Task: estimate the r²SCAN result for Mg3PdAl3Si2 [P-62m].
Answer: elastic constant (C11) 158 GPa, elastic constant (C12) 56.2 GPa, elastic constant (C13) 58.3 GPa, elastic constant (C33) 143 GPa and elastic constant (C44) 49.4 GPa

Q: What does r²SCAN give for G-phase Fe16Ta6Si7?
A: The elastic constant (C11) is 316 GPa, the elastic constant (C12) is 131 GPa and the elastic constant (C44) is 101 GPa.